1. ordered Hg0.75Cd0.25Cl2 (R-3m): r2SCAN+rVV10 electron effective mass 0.40 m_e
2. Pu2H2Br3Cl (P3m1): r2SCAN+rVV10 electron effective mass 22.00 m_e
3. KCuNiF6 (Ima2): r2SCAN+U electron effective mass 4.80 m_e
4. C18H4Cl4As4S4 (P-1), -3% uniaxial strain along [001]: rVV10 (remark: doubtful) electron effective mass 2.37 m_e
5. AuAlS2 (C2/c): rev-vdW-DF2 electron effective mass 0.27 m_e
6. La8InAl7O24 (Pm-3m): DFT (r2SCAN) electron effective mass 0.62 m_e
7. B4SbAsP2 (Pm): DFT-PBEsol (remark: doubtful: the gap is so narrow that the bands may be inverted) electron effective mass 0.31 m_e
8. C6HF5O (Cc), -3% uniaxial strain along [100], other dimensions held: r2SCAN+D3(BJ) electron effective mass 0.64 m_e